* barium indate in No. 12: DFT (r2SCAN) distance to the next valence band 0.00 eV
* CaYIr (1 1 0) surface in No. 216, 21.4 Å film: optB86b-vdW work function 3.26 eV
* dibarium silicide in No. 62: DFT (r2SCAN) rms displacement along one axis at 0 K (Ba) 0.047 Å, rms displacement along one axis at 0 K (Si) 0.064 Å
* LiI·2H2O in P-1: r2SCAN+rVV10 shifted to the HSE06 gap refractive index at 589 nm (at 39° from b) 1.74, refractive index at 589 nm (at 22° from a) 1.77, refractive index at 589 nm (at 37° from c) 1.79
* Ca3Zn2Sb4 in C2/m: r2SCAN+rVV10 mean Bader charge (Ca) 1.40 e, mean Bader charge (Zn) 0.19 e, mean Bader charge (Sb) -1.15 e
* SrAu3 in No. 62: DFT (r2SCAN) electrons per atom (filled shells, Au 5d) 9.8, band centre from the Fermi level (filled shells, Au 5d) -4.38 eV
* HoMn2Si2 in No. 139: DFT (r2SCAN) (remark: 4f moments left out) largest atomic moment 2.35 μB, magnetisation 0.00 T, size of the spin polarisation at Fermi level 0.00 %, lead of parallel spins over the best other order -30 meV per magnetic atom [lab value: saturation moment per atom 1.33 μB (ThCr2Si2 type, powder, 4.2 K, at 20 kOe, Faraday method)]
* GeTi4S7Se3 in No. 156: DFT (r2SCAN) (remark: doubtful: it includes the strain energy of another functional's geometry) energy of formation -1.20 eV per atom
* Rb4PuO5 in I4/m: r2SCAN+U energy of formation -2.13 eV per atom
* Au2MnAl in No. 123: DFT (r2SCAN) reflectance (450 nm) 63 %, reflectance (550 nm) 61 %, reflectance (633 nm) 63 %, reflectance (650 nm) 63 %
* CsRbNaSb in P-3m1: r2SCAN+rVV10 shifted to the HSE06 gap calculated onset above band gap 0.26 eV, onset of direct absorption at 10 per μm 1.90 eV, direct absorption at 589 nm 23 per μm, efficiency of an ideal solar cell 0.5 μm thick by direct absorption 23.9 %
* Y6AsTe3S2 in No. 12: r2SCAN+rVV10 mean Bader charge (Y) 1.68 e, mean Bader charge (As) -2.12 e, mean Bader charge (Te) -1.44 e, mean Bader charge (S) -1.82 e